DFT results

## monoclinic FePS (#14), absolute temperature 300 K
DFT (r2SCAN) results
frequency ω at which the normalized cumulative κ_L reaches 50%: 178 cm^-1
frequency ω at which the normalized cumulative κ_L reaches 90%: 289 cm^-1

## HPC-Bi2O3
r2SCAN + spin-orbit coupling results
intrinsic Seebeck coefficient at 900 K with DOS scattering: -946 μV K⁻¹